{"formula": "Sr3Mg4Au4", "sg": "Immm", "xc": "r²SCAN", "bulk modulus [GPa]": 49}
{"formula": "LiO2", "sg": "Pbca", "xc": "HSE", "theoretical band gap [eV]": 1.93}
{"formula": "Zr2AlSb3", "sg": "P-4m2", "xc": "GGA-PBEsol", "volume [Å³/atom]": 22.0}
{"formula": "CsRbCd2Sb2", "sg": "P4mm", "xc": "EV93", "density of states within about 0.4 eV of the Fermi level [states/eV per atom]": 0.120}
{"formula": "Ti2Te3", "sg": "R-3", "xc": "r2SCAN+rVV10", "nearest neighbours (Ti–Te) [Å]": 2.77}
{"formula": "Mn2RhS6", "sg": "C2/m", "xc": "r2SCAN+rVV10", "formation energy [eV/atom]": -0.66}
{"formula": "Gd2S3-type Sc2O3", "sg": "Pnma", "xc": "r²SCAN", "static dielectric constant": 30.4, "observed": "Sc2O3 (Ia-3): static permittivity 14.5"}
{"formula": "Mn2Fe7Si3", "sg": "P3m1", "xc": "r²SCAN", "remark": "the magnetic order is undecided", "net magnetic moment [μB/atom]": 1.11}
{"formula": "Au4InSb", "sg": "Cm", "xc": "r²SCAN", "absorption of a small sphere in water (400 to 700 nm) [μm²/μm³]": 15, "absorption of a small sphere in water (700 to 1350 nm) [μm²/μm³]": 3.0}
{"formula": "ZnInAlTeSe3", "sg": "P1", "xc": "r2SCAN+SOC", "undoped conductivity over relaxation time (best conducting, 900 K) [×10¹⁸ per Ω m s]": 0.00019, "undoped conductivity over relaxation time (second, 900 K) [×10¹⁸ per Ω m s]": 9.7e-05, "undoped conductivity over relaxation time (third, 900 K) [×10¹⁸ per Ω m s]": 9.4e-05}
{"formula": "Fe5Ir3", "sg": "Cmmm", "xc": "r2SCAN+SOC", "magnetic anisotropy constant [MJ/m³]": 2.72, "magnetic anisotropy energy [meV per magnetic atom]": 0.36, "magnetic anisotropy field [T]": 3.3, "magnetic hardness parameter": 0.90, "bound on the energy product [kJ/m³]": 830, "spin magnetisation [T]": 2.04}
{"formula": "AgPdBr3", "sg": "P-1", "xc": "r2SCAN+rVV10", "hole density of states mass [m_e]": 4.8, "effective density of valence states at 300 K [per cm³]": 2.6e+20, "distance to the next valence band [eV]": 0.07}
{"formula": "SrAg9Bi2", "sg": "R-3m", "xc": "r²SCAN", "formation energy [eV/atom]": -0.07}
{"formula": "film of cubic MgPd(100) on orthorhombic ThS2(100)", "xc": "r2SCAN+rVV10", "shortest distance across [Å]": 2.41, "interface dipole [eV]": -0.556}
{"formula": "MnFeSe2I", "sg": "P-1", "xc": "r2SCAN+rVV10", "remark": "the magnetic order is undecided", "largest atomic moment [μB]": 4.55, "magnetisation [T]": 0.05, "lead of parallel spins over the best other order [meV per magnetic atom]": -319}
{"formula": "Cd2SeS", "sg": "P-4m2", "case": "In on Cd's site, in the growth that favours it most", "xc": "r2SCAN+rVV10 with HSE06 band edges", "formation energy with Fermi level in mid gap [eV]": -0.51}
{"formula": "(110) BeCN2 surface", "sg": "Cmc21", "xc": "r²SCAN", "surface energy [J/m2]": 0.36}
{"formula": "Ag3PdF8", "sg": "R-3m", "xc": "HSE", "sizes of the largest moments within atomic spheres (Ag) [μB]": 0.23, "sizes of the largest moments within atomic spheres (F) [μB]": 0.13}
{"formula": "Hf2CoSi2", "sg": "C2/m", "case": "(001) in-plane biaxial strain of +1.5%", "xc": "GGA-PBEsol", "theoretical band gap [eV]": 0.00}
{"formula": "amorphous Sb40Se55S5", "xc": "r2SCAN+rVV10", "remark": "a learned potential made the glass", "electronic dielectric constant": 10.5, "static dielectric constant": 34.7}
{"formula": "W2Cr2CN3", "sg": "P-6m2", "xc": "PET-OMat-S (machine-learned potential)", "shear modulus (Hill average) [GPa]": 189.9, "Young's modulus (Hill average) [GPa]": 479.2, "elastic constant C11 [GPa]": 600.2, "elastic constant C12 [GPa]": 174.8, "elastic constant C13 [GPa]": 183.5, "elastic constant C33 [GPa]": 748.9}
{"formula": "FePt5", "sg": "P-62m", "xc": "r²SCAN", "site moments (Fe) [μB]": 3.55}
{"formula": "Ag2VPO6", "sg": "C2/m", "case": "+2% biaxial (010) strain at constant perpendicular cell length", "xc": "GGA-PBEsol", "mean electronic relative permittivity": 5.123, "long-wavelength refractive index (mean over directions)": 2.264}
{"formula": "Y2Ni3MnGe4", "sg": "P-4m2", "xc": "r²SCAN", "net magnetic moment [μB/atom]": 0.36}
{"formula": "rhombohedral Y2Co17", "xc": "r²SCAN", "magnetisation [T]": 1.40, "spin polarisation at Fermi level [%]": -65, "observed": "saturation magnetisation 1.26 T (Th2Zn17 type)"}
{"formula": "Mn2GeO4", "sg": "Pnma", "xc": "r2SCAN+U", "theoretical band gap [eV]": 1.88}
{"formula": "Cu4ZnFeGe2S8", "sg": "Amm2", "case": "at 300 kelvin", "xc": "r²SCAN", "lattice thermal conductivity within one 100 nm grain (a) [W/(m K)]": 3.8, "lattice thermal conductivity within one 100 nm grain (b) [W/(m K)]": 3.9, "lattice thermal conductivity within one 100 nm grain (c) [W/(m K)]": 3.4}
{"formula": "ordered Mg0.75Cd0.25Te", "sg": "P-4m2", "case": "interstitial tellurium (Te_i), at the chemical potential limit most favorable to the defect", "xc": "r2SCAN+rVV10 with HSE06 band edges", "formation energy with Fermi level at valence band top (charge +2) [eV]": 0.81, "formation energy with Fermi level at valence band top (charge +1) [eV]": 1.02, "formation energy with Fermi level at valence band top (charge 0) [eV]": 1.39, "formation energy with Fermi level at valence band top (charge -1) [eV]": 4.44, "formation energy with Fermi level at valence band top (charge -2) [eV]": 7.09}
{"formula": "Co2S3", "sg": "Pbcn", "xc": "r²SCAN", "energy above hull [meV/atom]": 46, "cohesive energy [eV/atom]": 4.13, "density [g/cm³]": 5.26, "observed": "Co2S3 (cubic): density 4.8 g/cm³ (298 K)"}
{"formula": "Na3Sr3AsSb2", "sg": "P-62m", "case": "1.5 GPa", "xc": "vdW-DF2", "volume [Å³/atom]": 30.7}
{"formula": "I4/mcm TiSb2(110) on Fm-3m PaAs(100)", "xc": "r2SCAN+rVV10", "work of separation [J/m²]": 1.41, "shortest distance across [Å]": 2.82, "contact potential [eV]": 1.34}
{"formula": "Ba6Ag5", "sg": "Immm", "xc": "r²SCAN", "remark": "metallic, and in good metals electrons carry most of the heat", "bulk over shear modulus": 2.16, "longitudinal sound speed [km/s]": 2.51, "transverse sound speed [km/s]": 1.34, "mean sound speed [km/s]": 1.50, "Debye temperature [K]": 134, "minimum lattice thermal conductivity [W/(m K)]": 0.26}